DFT results

CoPd4Al5 (P4/mmm) by PBEsol+DMFT -> γel 15.46 mJ/(mol K²)
La2HgC2 (C2/c) by r2SCAN meta-GGA -> E_hull 0.0 meV atom⁻¹, atomization energy per atom 5.16 eV/atom, density of states at the Fermi energy 0.34 per eV per atom, γ_band 4.00 mJ/(mol K²), ρ 7.37 g/cm^3, formation enthalpy with spin-orbit coupling -0.468 eV/atom
amorphous magnesium zirconium oxide (Mg0.5Zr0.5O1.5) by r2SCAN+rVV10 (remark: a learned potential made the glass) -> vibrational entropy at 300 K 2.12 k_B per atom, zero-point energy 69.9 meV atom⁻¹
CuMgCr4Se8 (F-43m) by r2SCAN meta-GGA -> lattice vibrational entropy at 50 K 43 J/(mol K), lattice vibrational entropy at 100 K 147 J/(mol K), lattice vibrational entropy at 200 K 329 J/(mol K), lattice vibrational entropy at 298 K 455 J/(mol K), lattice vibrational entropy at 600 K 690 J/(mol K), lattice vibrational entropy at 1000 K 867 J/(mol K)
Zr9Mo4Fe (P6_3/mmc) by r2SCAN meta-GGA -> E_hull 38 meV atom⁻¹, atomization energy per atom 5.64 eV/atom, density of states at the Fermi energy 0.94 per eV per atom, γ_band 31.1 mJ/(mol K²), ρ 7.42 g/cm^3
Ni5Sb2 crystal by r2SCAN meta-GGA -> excess volume relative to the pure elements -19.6 %, enthalpy of formation -84.7 kJ/mol, ΔE vs. competing phases 13.3 kJ/mol
TiRhCu2 (I4/mmm) by PBEsol+DMFT -> γel 4.492 mJ/(mol K²)
CsNa4Cu3F12 (Im-3) by r2SCAN meta-GGA -> E_hull 48 meV atom⁻¹, atomization energy per atom 3.75 eV/atom, density of states at the Fermi energy 0.76 per eV per atom, γ_band 36.0 mJ/(mol K²), ρ 3.95 g/cm^3
delta-Ni2Al3 (P-3m1) by r2SCAN meta-GGA -> constant-volume heat capacity (Cv, 50 K) 11.0 J/(mol K), constant-volume heat capacity (Cv, 100 K) 49.0 J/(mol K), constant-volume heat capacity (Cv, 200 K) 93.5 J/(mol K), constant-volume heat capacity (Cv, 298 K) 109.0 J/(mol K), constant-volume heat capacity (Cv, 600 K) 120.5 J/(mol K), constant-volume heat capacity (Cv, 1000 K) 123.0 J/(mol K)
Sr12Zn5In (Immm) by r2SCAN meta-GGA -> E_hull 26 meV atom⁻¹, atomization energy per atom 1.90 eV/atom, density of states at the Fermi energy 0.69 per eV per atom, γ_band 29.3 mJ/(mol K²), ρ 3.58 g/cm^3
V2SiSb3 (P-4m2) by PBEsol+DMFT -> γel 11.118 mJ/(mol K²)
coccinite (mercury diiodide) (HgI2) by r2SCAN+rVV10 -> lattice vibrational entropy at 50 K 54.6 J/(mol K), lattice vibrational entropy at 100 K 96.6 J/(mol K), lattice vibrational entropy at 200 K 145.2 J/(mol K), lattice vibrational entropy at 298 K 174.6 J/(mol K), lattice vibrational entropy at 600 K 226.5 J/(mol K), lattice vibrational entropy at 1000 K 264.6 J/(mol K) [measured: standard entropy = 176.6 J/(mol K) (red, tetragonal, 298 K)]
Ga2BP3N8 (R3) by first-order quasi-harmonic phonons in HSE06 (with r2SCAN's k-mesh correction) -> average linear thermal expansion coefficient at 300 K (HSE06) 1.9 ppm/K, average linear CTE (300–1000 K, HSE06) 3.5 ppm/K, mode-averaged Gruneisen parameter ⟨γ⟩ from HSE06 at T = 300 K 0.60, isochoric temperature derivative of pressure at 300 K from the HSE06 hybrid functional 1.35 MPa/K, HSE06-calculated bulk modulus in the Reuss approximation at T = 300 K 239.7 GPa, HSE06 isobaric heat capacity at 300 K 190 J/(mol K)
312 MAX phase Ti3SnC2 by r2SCAN meta-GGA -> E_hull 0.0 meV atom⁻¹, atomization energy per atom 6.32 eV/atom, density of states at the Fermi energy 0.33 per eV per atom, γ_band 4.74 mJ/(mol K²), ρ 5.97 g/cm^3, formation enthalpy with spin-orbit coupling -0.892 eV/atom [measured: density = 5.95 g/cm³ (theoretical density from lattice parameters)]
Sc8RuIr2 (C2/m) by r2SCAN meta-GGA -> E_hull 41 meV atom⁻¹, atomization energy per atom 5.40 eV/atom, density of states at the Fermi energy 1.06 per eV per atom, γ_band 27.5 mJ/(mol K²), ρ 6.32 g/cm^3, formation enthalpy with spin-orbit coupling -0.610 eV/atom
RhAg2F8 (C2/m) by PBEsol+DMFT -> γel 47.51 mJ/(mol K²)